At the r2SCAN meta-GGA level, CoInTiSe₃ [P2₁/m] shows a net moment of 0.00 μB/formula unit.

According to GGA-PBEsol, Ba₆Cr₃O₁₄ [P3] (remark: another spin order may be lower) has a net moment of 2.00 μB/formula unit.